compound; symmetry; case; method; result
Fe5Ni6Ge; #71; (123) face; RPBE; RPBE-calculated carbon adsorption energy ΔE_C* 2.19 eV
Mo2B; Cmcm; (111) surface, slab: large; RPBE; "RPBE-calculated carbon adsorption energy ΔE_C* 1.19 eV; RPBE-calculated oxygen adsorption energy ΔE_O* -1.49 eV; RPBE adsorption energy of C relative to that of O 2.688 eV"